DFT results

Q: What does r2SCAN give for BaRuF6 [P-1]?
A: The barium electric field gradient (V_zz) is 4.90 ×10²¹ V/m², the η_Q(Ba) is 0.72, the abs(C_Q) for Ba is 28.0 MHz, the highest-frequency Ba NQR line is 15.2 MHz, the ruthenium electric field gradient (V_zz) is 23.3 ×10²¹ V/m² and the η_Q(Ru) is 0.26.